DFT results

Within r2SCANh, Sr16PdTi7O32 in P4/mmm is found to have a magnetic moment of 0.0 μB per atom.
Ce2OsPt3Si4 in P-4m2 was studied in HSE06, where its largest unsigned sphere-projected magnetic moment among cerium sites equals 0.97 μB.
BaIn3Bi2 in C2/m was studied in r2SCAN+rVV10, where its Fermi-level DOS projected onto Ba 5d orbitals (per eV per Ba atom) equals 0.46, its Fermi-level DOS projected onto In 5s orbitals (per eV per In atom) equals 0.16, its Fermi-level DOS projected onto In 5p orbitals (per eV per In atom) equals 0.26, its Fermi-level DOS projected onto Bi 6s orbitals (per eV per Bi atom) equals 0.029 and its Fermi-level DOS projected onto Bi 6p orbitals (per eV per Bi atom) equals 0.51.
W4Rh in R-3m was studied in PBEsol+DMFT, where its maximum long-time d-shell magnetic moment in the paramagnetic phase equals 0.148 μB, its largest unscreened (instantaneous) d-shell local moment equals 1.299 μB and its effective mass enhancement equals 1.054.